Within r²SCAN, Fe(SeO4)F (C2/c) is found to have a density of 4.03 g/cm³, a formation energy with respect to competing phases of -8 meV/atom and a cohesive energy E_c of 4.04 eV/atom.
Within HSE, Li2HgGeTe4 (I-4) is found to have a calculated electronic band gap of 1.73 eV.